First-principles data

H<sub>4</sub>SnNI<sub>3</sub> [R3, no. 146] / GGA-PBEsol (remark: without LO-TO splitting) / maximum zone-center phonon frequency (no LO-TO splitting) 3251 cm⁻¹